LDA gives ZrSc5VTe2 (Amm2) a volume of the conventional unit cell of 378.1 Å³ and a number of formula units Z of 2.